At the r2SCAN+SOC level, Rh6ZnAgGa4 (space group I4/mmm) shows a density of states within about 0.4 eV of the Fermi level of 0.326 states/eV per atom and an energy of mixing from Rh3ZnGa2 and Rh3AgGa2 in the P4/mmm structure of 18.84 meV/atom.
According to HSE06, Ca8SnGeP2 (space group I4/mmm) (P = 3 GPa) has a density of states within about 0.4 eV of the Fermi level of 0.316 states/eV per atom.